Formula & Symmetry & System & Theory & Remark & Result & measured \\
\hline
C14 Mo2Co3Si & - & - & r²SCAN & - & density of states at the Fermi level 1.00 per eV per atom & - \\
Mn6GaGe & P-6m2 & - & r²SCAN & - & average Bader volume of Mn 12.8 Å³; average Bader volume of Ga 15.9 Å³; average Bader volume of Ge 17.8 Å³ & - \\
SrIn2PbCl6 & #146 & - & r²SCAN & - & lowest zone-centre optic mode frequency (negative when imaginary) 33.65 cm-1 & - \\
Hf2RuSi2 & Immm & - & r²SCAN & - & perceptual lightness L* 77; CIELAB a* -1; b* 9; chroma C* 9 & - \\
Cr5Fe3 & #65 & - & r²SCAN & - & magnetization M 0.00 μ_B/atom & - \\
Sr2Mg2Sb3 & #12 & at 300 K & r2SCAN+rVV10 & - & third-order force as a percentage of the second-order force for classical thermal displacements 21; four-phonon percentage of the total scattering rate of heat-carrying phonons 10; percentage of lattice thermal conductivity from wave-like tunnelling 6 & - \\
Ti5Fe4Ir & #123 & - & r²SCAN & - & C11 236 GPa; C12 53.2 GPa; C13 21.0 GPa; C33 161 GPa; C44 60.1 GPa; C66 75.7 GPa & - \\
Ti5WZn2 & I4/mmm & - & GGA-PBEsol & - & lowest zone-centre optic mode frequency (negative when imaginary) 79.19 cm-1 & - \\
VFeSb & F-43m & - & r²SCAN & the crystal is unstable & energy cost of separating out antimony as the elemental solid -1.24 eV per Sb atom & - \\
Ca5Cr3O13 & #1 & - & r2SCAN+U & - & number of electrons in occupied 3d states per Cr atom 3.9; occupied Cr 3d band center relative to the valence band maximum -5.58 eV; number of electrons in occupied 2p states per O atom 4.9; occupied O 2p band center relative to the valence band maximum -4.12 eV & - \\
ScTi3Ru4 & #47 & - & r²SCAN & - & interband ε2 at 3 eV 26; interband ε2 at 5 eV 14 & - \\
Ag4HgGe2S7 & #9 & - & r²SCAN & - & E above hull 3 meV/atom; atomization energy per atom 3.18 eV/atom; theoretical density 5.24 g/cm3; ΔEf with SOC -0.297 eV/atom & density 5.321 g/cm³ (monoclinic, X-ray density) \\